With LDA, we obtain for Ca2GaNbO6 in I4/m a volume of the conventional unit cell (Z = 2) of 223.0 Å³.

With PBEsol, we obtain for cubic Sn3HgS4 in P-43m, no. 215 a volume of the conventional unit cell of 248.3 Å³ and a number of atoms in the cell of 8.

With SevenNet-0 (machine-learned potential), we obtain for tetragonal Pt6InAl in P4/mmm, no. 123 a volume of the conventional unit cell of 127.6 Å³ and a number of formula units Z of 1.

With PBEsol, we obtain for tetragonal Zr5TaPd2Zn4 in I4/mmm, no. 139 a volume of the conventional unit cell (24 atoms) of 420.0 Å³ and a volume per atom of 17.50 Å³.

Calculations on Al4N3P in Pm with PBEsol yield a volume of the conventional unit cell (8 atoms) of 99.93 Å³.

Calculations on trigonal Ba2CaI3Br3 in P3, no. 143 with r2SCAN+rVV10 yield a volume of the conventional unit cell (Z = 1) of 316.5 Å³ and a volume per atom of 35.17 Å³.

With PBE+D3(BJ), we obtain for CdSn3O4 in Pmm2 a volume of the conventional unit cell of 137.3 Å³ and a number of formula units Z of 1.

Calculations on (NH4)2PdCl6 in P21/c with r2SCAN+rVV10 yield a volume of the conventional unit cell (34 atoms) of 459.3 Å³.

With r2SCAN+D3(BJ), we obtain for HfMoSnS6 in Cm a volume of the conventional unit cell (18 atoms) of 379.2 Å³ and a volume per atom of 21.07 Å³.

Calculations on trigonal RbK2GdV2O8 in P-3m1, no. 164 with r2SCAN+U yield a volume of the conventional unit cell (14 atoms) of 237.0 Å³ and a volume per atom of 16.93 Å³.

With PBE, we obtain for monoclinic Ni2Bi3Sb in P2_1, no. 4 a volume of the conventional unit cell of 275.6 Å³ and a number of atoms in the cell of 12.

Calculations on orthorhombic Zr5Rh2In4 in Pbam, no. 55 with r2SCAN yield a volume of the conventional unit cell (22 atoms) of 452.3 Å³.